Calculated properties

* SnGeO4 (space group P-421m): DFT (PBEsol) volume of the unit cell 129.4 Å³, number of formula units Z 2